DFT results

Within r2SCAN, V6C5 (space group P3_112) is found to have a conventional cell volume of 320.1 Å³ and a number of atoms in the cell of 33.
marcasite-type RuSb2 (space group Pnnm) was studied in PBEsol, where its unit-cell volume equals 126.0 Å³, its number of atoms in the cell equals 6 and its volume per atom equals 21.00 Å³.
BaSrPt2Ga2 (space group P-3m1) was studied in SCAN+rVV10, where its unit cell volume equals 147.8 Å³, its number of formula units Z equals 1 and its volume per atom equals 24.64 Å³.
VCrPt3 (space group C2/c) was studied in r2SCAN, where its volume of the unit cell equals 291.6 Å³ and its number of formula units Z equals 4.
Within r²SCAN+rVV10, Ta5ReSe3 (space group Pmmn) is found to have a cell volume of 335.3 Å³ and a number of atoms in the cell of 18.
W4CoAg (space group R-3m) was studied in PET-OMat-S (machine-learned potential), where its volume of the conventional unit cell (hexagonal axes, 18 atoms) equals 295.7 Å³.
Fe2O3 (space group R-3c) was studied in PET-OMat-S (machine-learned potential), where its cell volume (hexagonal axes) equals 318.7 Å³ and its number of atoms in the cell equals 30.
NbVRe2B4 (space group Amm2) was studied in PET-OMAD-S (machine-learned potential), where its cell volume V (16 atoms) equals 158.5 Å³ and its volume per atom equals 9.909 Å³.
Th2Au2Cd (space group P4/mbm) was studied in r2SCAN, where its cell volume V equals 255.4 Å³ and its number of atoms in the cell equals 10.
K2TaSbO6 (space group Fm-3m) was studied in r2SCAN, where its conventional cell volume (40 atoms) equals 502.0 Å³ and its volume per atom equals 12.55 Å³.
Within r2SCAN, Li2MoO4 (space group C2) is found to have a conventional cell volume (28 atoms) of 378.0 Å³.
Within r2SCAN, RbK3(TeO3)2 (space group P-3) is found to have a unit cell volume of 253.6 Å³, a number of atoms in the cell of 12 and a volume per atom of 21.13 Å³.
Within r2SCAN, LaFeSi2 (space group P2_1/m) is found to have a unit cell volume of 147.8 Å³, a number of atoms in the cell of 8 and a volume per atom of 18.47 Å³.
YCu2Ga2 (space group P4/nmm) was studied in r2SCAN, where its cell volume V equals 167.8 Å³ and its number of atoms in the cell equals 10.
Within GFN1-xTB (tight binding), AlGa3O6 (space group R3) is found to have a volume of the unit cell (hexagonal axes) of 309.9 Å³ and a number of formula units Z of 3.
NaGa2H7 (space group P21/c) was studied in r2SCAN, where its conventional cell volume (Z = 2) equals 313.2 Å³.